Task: estimate the r²SCAN result for MgIrTaO6 [P42nm, no. 102].
Answer: 50 K vibrational entropy 9.0 J/(mol K), 100 K vibrational entropy 36.0 J/(mol K), 200 K vibrational entropy 99.9 J/(mol K), 298 K vibrational entropy 158.4 J/(mol K), 600 K vibrational entropy 290.7 J/(mol K) and 1000 K vibrational entropy 399.6 J/(mol K)

Task: estimate the r²SCAN result for Sr2GaGeN [P21/m].
Answer: 50 K vibrational entropy 18.5 J/(mol K), 100 K vibrational entropy 59.0 J/(mol K), 200 K vibrational entropy 123.5 J/(mol K), 298 K vibrational entropy 167.5 J/(mol K), 600 K vibrational entropy 250.5 J/(mol K) and 1000 K vibrational entropy 313.5 J/(mol K)